crystal & space group & theory & result \\
\hline
La4PTe3 & R-3m & PET-OMat-S (machine-learned potential) & cell volume V (hexagonal axes) 775.7 Å³; number of formula units Z 3 \\
Ba$_6$Tc$_2$N$_6$O & R-3 & PET-OMat-S (machine-learned potential) & unit cell volume (hexagonal axes) 1018 Å³; number of formula units Z 3 \\